First-principles data

Calculations on S on N's site in Y2(CN2)3 in R-3c with r2SCAN with HSE06 band edges yield a number of unpaired electrons (q = +1) of 0.00, a number of unpaired electrons (q = -1) of 0.00 and a number of unpaired electrons (q = -2) of 1.
With r2SCAN, we obtain for RhF3 in Fd-3m an E above hull of 31 meV/atom, an E_coh of 3.80 eV per atom and a density of 3.92 g/cm3.
Calculations on Be on Al's site in wurtzite AlN in P63mc with r2SCAN with HSE06 band edges (remark: further charges may be stable) yield an acceptor ionization energy (0/1-) of 1.28 eV and a (0/1-) acceptor level below the conduction band of 4.32 eV.
Calculations on SrHfP2 in R-3m with r2SCAN yield a total DOS at the Fermi energy calculated with SOC of 0.09 per eV per atom.
With r2SCAN, we obtain for Ti2CAs in R3m an electronic density of states near the Fermi level (within about 0.2 eV) of 0.628 states/eV per atom, an average vF of 3.750 10⁵ m/s, an intraband plasma frequency ωp (isotropic average) of 4.561 eV, an intraband plasma energy for polarisation parallel to the basal plane of 4.333 eV, a (ρλ)_avg over directions of 9.992 10⁻¹⁶ Ω m² and a ρ0λ within the basal plane of 11.24 10⁻¹⁶ Ω m².
Calculations on SmN in Fm-3m with r2SCAN yield a lattice contribution to the thermal conductivity along a at room temperature (Boltzmann transport, r2SCAN functional) of 11.13 W/mK, a κph(300 K) parallel to b from the Peierls–Boltzmann equation at the r²SCAN level of 11.13 W/mK, a lattice thermal conductivity κL in the c direction at room temperature from the phonon BTE with the r2SCAN functional of 11.13 W/mK, a mean free path above which phonons carry half of the heat at room temperature (Boltzmann transport, r²SCAN) of 10.0 nm, a mean κ_lat at room temperature with no phonon–isotope scattering (r2SCAN phonon BTE) of 11.43 W/mK and a fractional four-phonon contribution to the inverse lifetime of heat-carrying phonons at room temperature from Boltzmann transport theory at the r2SCAN level of 17.9 %.
Calculations on a ZnAl2S4 (111) (Fd-3m)/RbErO2 (0001) (R-3m) junction with r2SCAN+rVV10 yield a work of interfacial separation of 1.97 J/m2, a shortest interfacial contact distance of 1.80 Å and an interface dipole Δ of 4.89 eV.
With PBE0, we obtain for the N–Ge complex (N_O–Ge_La) in A-La2O3 (remark: the host may rearrange around N_O(+1)) an E_bind for Ge_La^• + N_O^• ⇌ (Ge_La–N_O)^•• (> 0 is attractive) of 1.12 eV.
With r2SCAN + spin-orbit coupling, we obtain for conduction-band electrons in ordered HgTe0.25S0.75 in Pmn2_1 (remark: The undoped crystal's own electrons and holes change the coefficient by 10 μV/K or more up to 10¹⁸ per cm³ at 300 K, up to 10¹⁹ at 600 K and up to 10¹⁹ at 900 K, and the second set's often at heavier doping and lower temperature too. Those values hang on the gap, and on giving electrons and holes the same relaxation time. r2SCAN usually makes a gap too narrow) a Seebeck coefficient (1e+18 cm⁻³ doping, 600 K) of -74 μV/K and a Seebeck coefficient (1e+19 cm⁻³ doping, 600 K) of -80 μV/K.
With r2SCAN with HSE06 band edges, we obtain for substitutional Mg on the Nd site (Mg_Nd) in NdEr3S6 in P2_1/m (growth conditions most conducive to defect formation) an energy of defect formation with the Fermi level at the gap centre of 1.12 eV.
With WC, we obtain for the (100) surface of Ni2HfGe2 in P4/nmm (3.8 Å film) (remark: doubtful: it includes the strain energy of another functional's geometry) a surface energy σ of 1.6 J/m2.
Calculations on CoCu2 in P-3m1 with LDA (remark: doubtful: it includes the strain energy of another functional's geometry) yield a formation energy from the elements of 0.1 eV per atom.